DFT results

Within r2SCAN+rVV10, Ba$_2$ThTe$_4$ (space group Pbam, orthorhombic) is found to have a total magnetic moment of 0.00 μB per formula unit.
Within r2SCAN+rVV10, FePt$_2$ (space group P$\bar{6}$2m, hexagonal) is found to have a total magnetic moment of 4.00 μB per formula unit.
Within PBEsol, PrAgO3 (space group R-3c) (remark: doubtful: the run may have ended in a false, metastable or unconverged electronic or spin state) is found to have a total magnetic moment of 0.00 μB per formula unit.
Within r2SCAN+U, Li$_3$NiFe$_5$F$_{18}$ (space group P321, trigonal) is found to have a total magnetic moment of 21.00 μB per formula unit.
Within r2SCAN+rVV10, Ba$_2$Cd$_6$In (space group P$\bar{3}$m1, trigonal) is found to have a total magnetic moment of 0.00 μB per formula unit.
LiNb$_6$O$_{12}$ (space group P2$_1$/c, monoclinic) was studied in r2SCANh (remark: the magnetic order is undecided), where its total magnetic moment equals 0.00 μB per formula unit.
Sc4Zr3O12 (space group P-1) was studied in r²SCAN, where its total magnetic moment equals 0.00 μB per formula unit.
Within PBEsol, Fe$_2$InSe$_2$ (space group I4/mmm, tetragonal) (remark: another spin order may be lower) is found to have a total magnetic moment of 5.48 μB per formula unit.
Within r²SCAN, hexagonal dimanganese phosphide (remark: the magnetic order is undecided) is found to have a total magnetic moment of 4.12 μB per formula unit.
Ir$_2$B (space group P6$_3$/mmc, hexagonal) was studied in r²SCAN, where its total magnetic moment equals 0.00 μB per formula unit.
Within HSE06, Eu$_2$STe (space group P4/mmm, tetragonal) (remark: another spin order may be lower) is found to have a total magnetic moment of 14.0 μB per formula unit.
Within r²SCAN, Zr$_5$Ge$_4$ (space group P6$_3$/mcm, hexagonal) is found to have a total magnetic moment of 0.00 μB per formula unit.